First-principles data

Crystal, Space group, Method, Result
tetragonal RbLaCu₂O₄, "P4/mmm, #123", r²SCAN, volume of the conventional unit cell (Z = 1) 117.4 Å³
ScPtBi, F-43m, r²SCAN, volume of the conventional unit cell (12 atoms) 273.0 Å³
orthorhombic ZnHfN₂, "Pna2₁, #33", r²SCAN, volume of the conventional unit cell (Z = 4) 213.9 Å³
orthorhombic ZnGaNO, "Pmc2₁, #26", vdW-DF-cx, volume of the conventional unit cell 95.05 Å³; number of atoms in the cell 8
monoclinic Mg₄HgAl₂Se₈, "P2, #3", r²SCAN, volume of the conventional unit cell 393.6 Å³; number of formula units Z 1
hexagonal MnFeC, "P6₃mc, #186", PBEsol, volume of the conventional unit cell (Z = 2) 50.94 Å³
cubic NaLi₃H₄, "Pm-3m, #221", LDA, volume of the conventional unit cell 72.86 Å³; number of formula units Z 1
hexagonal Mg₅Cu, "P-62m, #189", SevenNet-0 (machine-learned potential), volume of the conventional unit cell 120.3 Å³; number of atoms in the cell 6
BaLaCu4, P6/mmm, r²SCAN, volume of the conventional unit cell 135.5 Å³; number of formula units Z 1; volume per atom 22.58 Å³
monoclinic Ca₂CrVO₆, "P2₁/c, #14", r2SCAN+U, volume of the conventional unit cell 212.6 Å³; number of formula units Z 2; volume per atom 10.63 Å³
TiCoAg, I4mm, r²SCAN, volume of the conventional unit cell (Z = 2) 86.45 Å³; volume per atom 14.41 Å³
tetragonal MgCuAs, "P4/nmm, #129", HSE06, volume of the conventional unit cell 99.48 Å³; number of atoms in the cell 6
tetragonal ordered SnS₀.₈Se₀.₂, "I4/m, #87", PBEsol, volume of the conventional unit cell 485.4 Å³; number of atoms in the cell 20; volume per atom 24.27 Å³
NiSn, P63/mmc, r²SCAN, volume of the conventional unit cell 68.00 Å³; number of atoms in the cell 4; volume per atom 17.00 Å³
monoclinic ordered Cd₀.₅Zn₀.₅S, "Cm, #8", Stillinger-Weber (force field), volume of the conventional unit cell (16 atoms) 354.3 Å³
monoclinic NaMnHO, "Cc, #9", r²SCAN, volume of the conventional unit cell 191.8 Å³; number of atoms in the cell 16; volume per atom 11.99 Å³
tetragonal GaSbS₄, "I-4, #82", r2SCAN+rVV10, volume of the conventional unit cell 301.8 Å³; number of formula units Z 2
rhombohedral indium trihydroxide, "R-3, #148", vdW-DF2, volume of the conventional unit cell (hexagonal axes) 831.6 Å³; number of formula units Z 12; volume per atom 9.900 Å³
KCuMnBr5, C2/c, r2SCAN+U+rVV10, volume of the conventional unit cell (32 atoms) 929.3 Å³
Hf3MoN4, C2/m, PBEsol, volume of the conventional unit cell 175.2 Å³; number of atoms in the cell 16; volume per atom 10.95 Å³
orthorhombic CsTbZnSe₃, "Cmcm, #63", r2SCAN+rVV10, volume of the conventional unit cell 715.4 Å³; number of atoms in the cell 24
Ge3Si3N8, R3, PET-OMat-S (machine-learned potential), volume of the conventional unit cell (hexagonal axes) 448.4 Å³; number of formula units Z 3; volume per atom 10.68 Å³
orthorhombic NaNpCO₅, "Pmn2₁, #31", PET-OMat-S (machine-learned potential), volume of the conventional unit cell 239.4 Å³; number of atoms in the cell 16
CaLaAl4, F-43m, LDA, volume of the conventional unit cell 497.9 Å³; number of formula units Z 4; volume per atom 20.74 Å³
titanite-type CaAlSiO₄F, -, HSE06, volume of the conventional unit cell 346.0 Å³; number of atoms in the cell 32
tetragonal UPSe, "P4/nmm, #129", r²SCAN, volume of the conventional unit cell (6 atoms) 130.6 Å³
RbCoCrF6, C2/m, r2SCAN+U, volume of the conventional unit cell 546.1 Å³; number of formula units Z 4; volume per atom 15.17 Å³
GeSi4As, R-3m, r2SCAN+D4, "volume of the conventional unit cell (hexagonal axes, Z = 6) 767.2 Å³"
orthorhombic VPd₂, "Immm, #71", PBEsol, volume of the conventional unit cell (6 atoms) 83.09 Å³
monoclinic RbNaCdTe₂, "P2/m, #10", MACE-MPA-0 (machine-learned potential), volume of the conventional unit cell (Z = 2) 379.3 Å³
antifluorite dilithium selenide, -, r2SCAN+D3(BJ), volume of the conventional unit cell (12 atoms) 210.4 Å³; volume per atom 17.53 Å³
rhombohedral CaSn(CO₃)₂, "R-3, #148", r²SCAN, "volume of the conventional unit cell (hexagonal axes, Z = 3) 394.8 Å³"